{"compound": "ZrTe2", "space_group": "P-3m1", "method": "r²SCAN, from the Fermi surface", "r2SCAN mean plasma frequency ωp [eV]": 2.33}